DFT results

## orthorhombic PuI3Br (Imma)
r2SCAN+rVV10 results
centroid of the occupied Br 4p PDOS (E_VBM = 0): -2.76 eV

## monoclinic CrTl2RbCl6 (P2_1/c)
r2SCAN+U+rVV10 results
centroid of the occupied Cr 3d PDOS (E_VBM = 0): -2.32 eV
Cl 3p electron count per atom (filled states): 5.5
centroid of the occupied Cl 3p PDOS (E_VBM = 0): -1.98 eV